Compound; Space group; Functional; Remark; Result
O3 W1; P6/mmm, No. 191; rVV10; -; "volume of the unit cell 44.30 Å³; number of atoms in the cell 4"
N3 P1 Ti1; Amm2, No. 38; r2SCAN meta-GGA; -; "volume of the unit cell (Z = 2) 127.4 Å³; volume per atom 12.74 Å³"
F8 Ni1 Pd2; C2/m, No. 12; r2SCAN meta-GGA; not the ground state; "volume of the unit cell 265.1 Å³; number of formula units Z 2; volume per atom 12.05 Å³"
famatinite-type Cu3AsSe4; -; MACE-MPA-0 (machine-learned potential); -; "volume of the unit cell 355.9 Å³; number of atoms in the cell 16; volume per atom 22.24 Å³"
AlCmO3; R-3c; r2SCAN meta-GGA; -; "volume of the unit cell (hexagonal axes) 317.1 Å³; number of atoms in the cell 30; volume per atom 10.57 Å³"
Al1 Cu1 Mg2; P4mm, No. 99; MACE-MPA-0 (machine-learned potential); -; "volume of the unit cell (Z = 1) 70.25 Å³; volume per atom 17.56 Å³"
Cu1 O4 Se1; C2221, No. 20; r²SCAN+U; -; "volume of the unit cell 335.8 Å³; number of atoms in the cell 24"
F4 K1 Li3; Pm-3m, No. 221; r2SCAN meta-GGA; -; "volume of the unit cell 98.73 Å³; number of formula units Z 1"
trippkeite (CuAs2O4); -; DFT-LDA; -; volume of the unit cell (28 atoms) 391.4 Å³
Y6GaC2Pb; P4/mmm; DFT-LDA; -; volume of the unit cell (10 atoms) 219.2 Å³
I2 S1 Si1; C2/m, No. 12; vdW-DF; -; "volume of the unit cell 562.2 Å³; number of atoms in the cell 16"
NaPd3H2; Cmmm; r2SCAN meta-GGA; -; "volume of the unit cell (Z = 2) 136.8 Å³; volume per atom 11.40 Å³"